* CaNi4Si4 (I4/m): DFT-r2SCAN formation energy -0.53 eV per atom
* AgCdCl6 (P-1): DFT-HSE06 sizes of the largest moments within atomic spheres (Ag) 0.42 μB, sizes of the largest moments within atomic spheres (Cl) 0.13 μB
* Hf7ZrO16 (P1), point defect Nb(Zr): r2SCAN with HSE06 band edges emission width at 300 K (hole capture at charge 0) 0.65 eV
* AgNi2S3 (P-3m1): DFT-r2SCAN interband ε2 (0.5 eV) 36, interband ε2 (0.75 eV) 21, interband ε2 (1 eV) 16, interband ε2 (1.25 eV) 15, interband ε2 (1.5 eV) 15, interband ε2 (2 eV) 21
* In4AsP3 (P-43m): r2SCAN and r2SCAN+rVV10 static dielectric constant 13.1
* AcGaZrO5 (C2/c): DFT-r2SCAN nearest neighbours (Ga–O) 1.85 Å, nearest neighbours (Zr–O) 2.02 Å, nearest neighbours (Ac–O) 2.44 Å
* Ag2Zn5Ga5 (C2/m): DFT-r2SCAN reflectance (450 nm) 81 %, reflectance (550 nm) 81 %, reflectance (633 nm) 81 %, reflectance (650 nm) 82 %
* RbVBP2O8(OH) (P21/c): r2SCAN+U net magnetic moment 0.13 μB per atom
* PdNiInSn (P4mm), -3.6% [001] uniaxial strain, lateral dimensions fixed: DFT-HSE06 density of states within about 0.2 eV of the Fermi level 0.250 states/eV per atom, mean Fermi velocity 9.486 10⁵ m/s
* Th2N2Te (I4/mmm), p-type carriers: r2SCAN + spin-orbit coupling Seebeck coefficient at 300 K (doping 1e+18 per cm³) 393 μV/K, Seebeck coefficient at 300 K (doping 1e+19 per cm³) 205 μV/K, Seebeck coefficient at 300 K (doping 1e+20 per cm³) 80 μV/K, Seebeck coefficient at 300 K (doping 1e+21 per cm³) 39 μV/K
* CuMgP2O7 (C2): DFT-HSE06 theoretical least direct gap 4.04 eV
* TiVMnN (I4mm): DFT-r2SCAN interband ε2 (3 eV) 22, interband ε2 (5 eV) 8.6
* Li6Pd5As (C2/m): DFT-r2SCAN formation energy -0.50 eV per atom
* Cs2SeI4 (I4/mmm), +2.4% biaxial strain in the (001) plane: DFT-r2SCAN static dielectric constant 6.7
* Na2CoH5 (P4/mmm): DFT-r2SCAN field gradient Vzz (Na) 1.67 ×10²¹ V/m², field gradient's asymmetry (Na) 0.51, quadrupole coupling size (Na) 4.20 MHz, highest NQR line (Na) 2.19 MHz, field gradient Vzz (Co) 16.0 ×10²¹ V/m², field gradient's asymmetry (Co) 0.00
* Fe6Ge2B (P-62m): DFT-r2SCAN nearest neighbours (Fe–B) 2.11 Å, nearest neighbours (Fe–Ge) 2.45 Å
* MnO (manganous oxide) (Cm): BLYP net magnetic moment 0.00 μB per atom
* Mg2Mn3O8 (C2/m), at T = 300 K: r2SCAN+U lattice thermal conductivity within one 100 nm grain (a) 7.5 W/(m K), lattice thermal conductivity within one 100 nm grain (b) 12 W/(m K), lattice thermal conductivity within one 100 nm grain (c) 14 W/(m K)
* Mg3Zn2O5 (I4/mmm): DFT-r2SCAN lattice constant a 2.991 Å, lattice constant c 21.17 Å, density 4.975 g/cm³, mean distance to the nearest neighbour 2.098 Å, shortest distance from O to its first shell of neighbours 2.081 Å, longest distance from O to its first shell of neighbours 2.156 Å
* LaCo2BC (Cmcm): DFT-r2SCAN formation energy 0.03 eV per atom
* InGaS2 (C2/c), (010) surface, 11.9 Å film: r2SCAN+SOC theoretical smallest direct gap 0.566 eV
* AlTaO4 (aluminum orthotantalate) (Pbcn), point defect O(i), Δμ at the growth limit of lowest defect ΔHf: r2SCAN with HSE06 band edges formation energy with Fermi level at valence band top (charge +2) 1.85 eV, formation energy with Fermi level at valence band top (charge +1) 2.60 eV, formation energy with Fermi level at valence band top (charge 0) 3.83 eV, formation energy with Fermi level at valence band top (charge -1) 7.32 eV, formation energy with Fermi level at valence band top (charge -2) 10.13 eV
* MoCrGa (I4mm): DFT-r2SCAN interband ε2 (0.5 eV) 40, interband ε2 (0.75 eV) 36, interband ε2 (1 eV) 24, interband ε2 (1.25 eV) 25, interband ε2 (1.5 eV) 31, interband ε2 (2 eV) 32
* Y3Ag2Zn9 (Immm): DFT-r2SCAN elastic constant (C11) 162 GPa, elastic constant (C12) 66.6 GPa, elastic constant (C13) 35.5 GPa, elastic constant (C22) 125 GPa, elastic constant (C23) 67.5 GPa, elastic constant (C33) 154 GPa